DFT results

r2SCAN with spin–orbit coupling predicts that AgCN (space group R3m) has a magnitude of the valence-band spin splitting of 0.00 meV, a SOC-induced conduction-band spin splitting of 0.00 meV and a k-linear conduction-band spin-splitting coefficient of 0.07 eV Å.
r2SCAN+rVV10 predicts that Fm-3m CaS(100) on Pm-3m KMgF3(100) has a work of separation per unit area of 1.02 J m-2, a minimum distance across the interface d_min of 2.54 Å and an interfacial dipole energy of 0.396 eV.
r2SCAN+rVV10 predicts that a film of SrN2O6(100) on Ba4Sb2O(001) has a work of separation per unit area of 0.49 J m-2, a minimum distance across the interface d_min of 2.80 Å and an interfacial dipole energy of 1.52 eV.
r2SCAN+U gives CeNi(BO3)2 (space group R-3) an avg. Bader charge (Ce) of 2.52 e, an avg. Bader charge (Ni) of 1.42 e, an avg. Bader charge (B) of 2.41 e and an avg. Bader charge (O) of -1.46 e.
r2SCAN+U predicts that MnCr2NbO8 (space group Cmmm) has a dE_g/dP of -2.8 meV/GPa, a computed volumetric deformation potential of the energy gap of 0.61 eV, a computed derivative of the smallest direct gap with respect to ln V of 0.21 eV, a relative change in magnetic moment per unit volumetric strain, (dM/M)/(dV/V) of 0.64 and a bulk modulus B of 220 GPa.
r2SCAN meta-GGA predicts that the (110) surface of Nb3Si2 (space group P4/mbm) (ending in half a plane of Nb2Si2 over Si) has a surface energy of 2.5 J m-2.
r2SCAN+rVV10 predicts that a film of AuZn(110) on tetragonal HfO2(100) has a minimum distance across the interface d_min of 2.01 Å and an interfacial dipole energy of 1.42 eV.
r2SCAN meta-GGA gives MnAl10 (space group Fd-3m) a Drude plasma frequency of 3.00 eV, a √⟨v_F²⟩ of 4.04 ×10⁵ m/s, a ρ0λ product of 25.0 ×10⁻¹⁶ Ω m² and a charge-current spin polarization Pj of 21 %.
r2SCAN+rVV10 gives P4/mmm TiAl(101) on Pnma GdScO3(110) (remark: this method failed a lab check: work of separation) a work of separation per unit area of 2.02 J m-2.
r2SCAN meta-GGA predicts that Sc2Pt4GaSi3 (space group P-4m2) has an EFG Vzz (Sc) of 2.77 ×10²¹ V/m², a (Vxx − Vyy)/Vzz at the Sc site of 0.14, a modulus of the scandium nuclear quadrupole coupling e²Qq/h of 14.7 MHz, a position of the highest-frequency peak in the scandium NQR spectrum of 3.15 MHz, an EFG Vzz (Ga) of -3.29 ×10²¹ V/m² and a (Vxx − Vyy)/Vzz at the Ga site of 0.00.
MACE-MPA-0 (machine-learned potential) gives Ge4S7O (space group P1) a volume per atom of 24 Å³/atom.
r2SCAN meta-GGA predicts that K5H3S5O14 (space group C2/m) has a computed VBM–CBM gap of 4.2 eV.
DFT (PBEsol) gives Ba2La2AgAuSe2Te4 (space group Amm2) a bulk elastic modulus of 43 GPa.
r2SCAN meta-GGA gives Cs2AuBi (space group P42/m) a density of 6.13 g cm⁻³, an energy above the convex hull of competing phases of 12 meV per atom and a cohesive energy of 2.30 eV atom⁻¹.
r2SCAN meta-GGA predicts that CaY2O4 (space group Fd-3m) has an EFG Vzz (Ca) of 0.00 ×10²¹ V/m², an EFG Vzz (Y) of -6.06 ×10²¹ V/m², a (Vxx − Vyy)/Vzz at the Y site of 0.00, an EFG Vzz (O) of -0.29 ×10²¹ V/m², a (Vxx − Vyy)/Vzz at the O site of 0.00 and a modulus of the oxygen nuclear quadrupole coupling e²Qq/h of 0.177 MHz.
r2SCAN meta-GGA gives KFeUS3 (space group Cmcm) an EFG Vzz (K) of -0.66 ×10²¹ V/m², a (Vxx − Vyy)/Vzz at the K site of 0.28, a modulus of the potassium nuclear quadrupole coupling e²Qq/h of 0.960 MHz, a position of the highest-frequency peak in the potassium NQR spectrum of 0.486 MHz, an EFG Vzz (Fe) of -1.82 ×10²¹ V/m² and a (Vxx − Vyy)/Vzz at the Fe site of 0.96.